First-principles data

Within mBEEF, TiTa2Nb2 (space group C2/m, no. 12) is found to have a unit cell volume of 172.7 Å³ and a number of atoms in the cell of 10.

K2RuCl6 (space group Fm-3m, no. 225) was studied in DFT-PBE, where its unit cell volume equals 986.4 Å³ and its number of atoms in the cell equals 36.

Pb3S2Se (space group I4/mmm, no. 139) was studied in LAK, where its unit-cell volume equals 353.6 Å³ and its number of formula units Z equals 2.

Zn3SSe2 (space group Cmc21, no. 36) was studied in PET-OMAD-S+D3(BJ) (machine-learned potential), where its unit cell volume equals 494.5 Å³ and its number of formula units Z equals 4.

Within r2SCAN+SOC, Ti2Bi (space group I4/mmm, no. 139) is found to have a unit cell volume of 245.0 Å³, a number of formula units Z of 4 and a volume per atom of 20.41 Å³.

MgZnO2 (space group Pmn21, no. 31) was studied in rigid-ion Morse (force field), where its unit cell volume equals 94.75 Å³, its number of formula units Z equals 2 and its volume per atom equals 11.84 Å³.

Within SevenNet-0 (machine-learned potential), KYO2 (space group P63/mmc) is found to have a conventional cell volume (8 atoms) of 132.5 Å³.

Within DFT-PBE, Ta2Nb (space group Cmme, no. 67) is found to have a unit cell volume of 218.9 Å³ and a number of formula units Z of 4.